With r2SCAN, we obtain for YSc2Zr in C2/m an orbital-resolved DOS at EF for Y 4d (eV⁻¹ per Y atom) of 0.97, an orbital-resolved DOS at EF for Sc 3d (eV⁻¹ per Sc atom) of 0.86 and an orbital-resolved DOS at EF for Zr 4d (eV⁻¹ per Zr atom) of 0.87. With MACE-MPA-0 (machine-learned potential), we obtain for Lu2PN2 in I4/mmm a formation energy per atom of -0.80 eV/atom. With r2SCAN + SOC, we obtain for holes in KCa(CO3)F in P-6m2 a thermopower at 600 K for a doping level of 1e+18 cm⁻³ of 705 μV K⁻¹, a thermopower at 600 K for a doping level of 1e+19 cm⁻³ of 506 μV K⁻¹, a thermopower at 600 K for a doping level of 1e+20 cm⁻³ of 308 μV K⁻¹ and a thermopower at 600 K for a doping level of 1e+21 cm⁻³ of 115 μV K⁻¹. Calculations on Cs2UBr6 in Fm-3m with r2SCAN+U yield an electric field gradient (EFG) Vzz at cesium nuclei of 0.15 ×10²¹ V/m², an asymmetry parameter of the electric field gradient at Cs of 0.00, a magnitude of the Cs quadrupole coupling constant of 0.012 MHz, a highest Cs NQR frequency of 0.003 MHz, an electric field gradient (EFG) Vzz at bromine nuclei of 5.67 ×10²¹ V/m² and an asymmetry parameter of the electric field gradient at Br of 0.04. Calculations on HfV5Ga6 in Cmmm with r2SCAN yield an electron occupation of the 5d subshell per hafnium atom of 3.3, a mean energy of the filled hafnium 5d states measured from the Fermi level of -2.63 eV, an electron occupation of the 3d subshell per vanadium atom of 3.9, a mean energy of the filled vanadium 3d states measured from the Fermi level of -1.92 eV, an electron occupation of the 4s subshell per gallium atom of 1.1 and a mean energy of the filled gallium 4s states measured from the Fermi level of -7.45 eV. With r2SCAN, we obtain for SrRu2Sb2 in I4/mmm a bulk modulus of 87 GPa. Calculations on ZnRuSbO6 in P42nm (for T = 600 K) with r2SCAN yield a wavenumber below which vibrational modes carry 50% of the heat current of 77 cm-1 and a wavenumber below which vibrational modes carry 90% of the heat current of 195 cm-1. With LDA, we obtain for Rb2NaLaF6 in I4/m (remark: doubtful: it includes the strain energy of another functional's geometry) a formation energy per atom of -3.42 eV/atom. Calculations on Ba2CoAu in R3m (cell parameters taken from Ba2IrAu) with r2SCAN yield a mean NN distance of 3.015 angstrom and a mean Co-site bond distance (CN = 3) of 2.654 angstrom. With r2SCAN, we obtain for Sr2NpPuO6 in P21/c a Np spin moment magnitude (with SOC) of 2.43 μ_B, a Pu spin moment magnitude (with SOC) of 3.45 μ_B and a total spin mag. moment incl. SO coupling of 6.71 μB per formula unit. With r2SCAN, we obtain for Cs2PdF6 in Fm-3m a formation energy per atom of -2.36 eV/atom. Calculations on TiCrSn2O8 in Immm with LDA yield a density of states N(E) averaged over approximately EF ± 0.4 eV of 0.227 states/eV per atom, a near-EF spin polarization of 99.78 % and a maximum local spin moment of 2.129 μ_B.